## Cs1 Lu1 S2 (space group #166)
PBEsol results
C13: 26.80 GPa
C33: 100.7 GPa
C44: 29.28 GPa
isotropic Poisson ratio (VRH): 0.241
speed of sound (longitudinal, polycrystalline): 3.896 km s⁻¹
S-wave velocity of the polycrystalline material: 2.276 km s⁻¹

## Be1 Ir1 (space group #198)
PBE results
modulus of rigidity: 86 GPa
elastic modulus (E): 231 GPa

## Y6PdBr10 (space group P-1)
r2SCAN+rVV10 results
density: 4.56 g/cm³
E_compound − E_competing phases: 14 meV/atom
cohesive energy per atom: 4.47 eV/atom

## D022 TaAl3 (space group I4/mmm), -3.6% biaxial strain in the (110) plane
EAM (force field) results
remark: without LO-TO splitting
top zone-centre optical mode: 330 cm-1

## CaPtCd (space group Pnma)
r2SCAN results
density: 8.71 g/cm³
E_compound − E_competing phases: -19 meV/atom
cohesive energy per atom: 3.74 eV/atom
DOS at the Fermi level: 0.34 per eV per atom

## ordered K2Te0.25Se0.75 (space group #221)
PBEsol results
modulus of rigidity (Hill average): 8.19 GPa
isotropic Young's modulus in the Voigt–Reuss–Hill (VRH) scheme: 21.09 GPa
highest zone-center phonon frequency of the computed cell: 154.0 cm-1
mixing enthalpy with respect to Fm-3m K2Te and Fm-3m K2Se: 6.234 meV/atom
isotropic Poisson ratio (VRH): 0.287
speed of sound (longitudinal, polycrystalline): 3.362 km s⁻¹

## Ge1 Mg1 N2 (space group #156), biaxial ε_∥ = -1.5%, (0001) plane
PBEsol results
strain perpendicular to the (0001) plane: 0.714 %

## Rh3 Sn1 (space group #139)
r2SCAN results
density: 11.73 g/cm³
E_compound − E_competing phases: 21 meV/atom
cohesive energy per atom: 5.16 eV/atom
DOS at the Fermi level: 0.89 per eV per atom